DFT results

Q: What does DD-RSH-CAM give for the tantalum self-interstitial in LaTa₃O₉ (C2/m)?
A: The charge-state transition level (4+/5+) referenced to the VBM is 3.77 eV and the charge-state transition level (4+/5+) under the CBM is 1.16 eV.

Q: What does DFT (r2SCAN) give for Rh₂PdGa₃ (P4/mmm)?
A: The elastic constant C11 is 292 GPa, the elastic constant C12 is 106 GPa, the elastic constant C13 is 172 GPa, the elastic constant C33 is 204 GPa, the elastic constant C44 is 60.3 GPa and the elastic constant C66 is 55.2 GPa.

Q: What does hybrid DFT (HSE06) give for GeSi7 (P-43m)?
A: The computed band gap is 1.0 eV.

Task: estimate the MACE-MPA-0 (machine-learned potential) result for Y₄SeS₂ (R3̄m).
Answer: atomic volume 24 Å3/atom

Q: What does r2SCAN+rVV10 with HSE06 band edges give for the hydrogen interstitial in Li₂SnSe₃ (Cc)?
A: The number of unpaired electrons (q = +1) is 0.00, the number of unpaired electrons (q = 0) is 1 and the number of unpaired electrons (q = -1) is 0.00.

Task: estimate the DFT (r2SCAN) result for LiTaO3 (Pnma).
Answer: Bader partial charge averaged over Li sites 0.91 e, Bader partial charge averaged over Ta sites 3.06 e and Bader partial charge averaged over O sites -1.33 e

Q: What does r2SCAN+rVV10 give for Cs₂BeGeSe₄ (Fddd)?
A: The m*_h,a is 1.1 m₀ and the m_h* (∥ b) is 1.3 m₀.

Q: What does HSE06+D3(BJ) give for In2Ga4Te3S3 (Cm) (+4.5% shear strain between [010] and [001])?
A: The computed smallest valence-to-conduction band gap at the same k-point is 1.858 eV.

Task: estimate the DFT (r2SCAN) result for TiFe₄Ga₃ (Pmmm).
Answer: magnetic polarization J 0.99 T and DOS spin polarization at E_F -25 %

Q: What does hybrid DFT (HSE06) give for Al in place of Si at the interface of SiO2 on Si(001), abrupt model (1.69×10¹⁴ per cm²) (remark: energies inside the insulator are largely the cost of charging the slab; an idealized interface; this method failed its lab check)?
A: The energy on the substitutional site in the interior of Si relative to the main interface site is 1.17 eV and the energy on the substitutional site in the first atomic layer of Si relative to the main interface site is 0.00 eV.

Q: What does r2SCAN+rVV10 give for VO(AsO₄) (P2₁/c) (at 300 kelvin)?
A: The size of cubic forces relative to harmonic forces in per cent for classical thermal motion is 15, the percent of heat-carrying phonon scattering due to four-phonon processes is 10 and the percent of lattice heat conduction due to interband phonon tunneling is 6.

Q: What does GAM give for ordered Zn₀.₅Hg₀.₅S₀.₂₅Se₀.₇₅ (P3m1) (under biaxial strain of +1.6% in the (0001) plane)?
A: The atomic volume is 28 Å3/atom.

Task: estimate the r2SCAN+rVV10 result for C₁₆H₁₁N₅O₇ (P1̄).
Answer: convex hull distance ΔE_hull 471 meV atom⁻¹, E_coh 5.05 eV per atom and crystal density 1.71 g/cm³

Task: estimate the PET-OMat-S (machine-learned potential) result for Cd₃In₂GaP₃Se₃ (Cm) (under biaxial strain of -0.8% in the (010) plane).
Answer: lowest optical phonon frequency at Γ (imaginary shown as negative) 42.73 1/cm

Task: estimate the hybrid DFT (HSE06) result for the iron interstitial in glassy TiO₂ (averaged over sites) (remark: this method failed its lab check; a learned potential made the glass).
Answer: charge-state transition level (3+/4+) referenced to the VBM 0.95 eV, charge-state transition level (3+/4+) under the CBM 3.29 eV, charge-state transition level (2+/3+) referenced to the VBM 2.39 eV and charge-state transition level (2+/3+) under the CBM 1.85 eV

Task: estimate the r2SCAN+U+rVV10 result for CsNaFe2I8 (P-3).
Answer: basal-plane hole effective mass 3.9 m₀ and hole effective mass along c 4.9 m₀